{"compound": "LiAg2VO4", "space_group": "#82", "method": "r2SCAN with spin–orbit coupling", "energy separation of the spin-split valence bands [meV]": 50, "energy separation of the spin-split conduction bands [meV]": 0.00}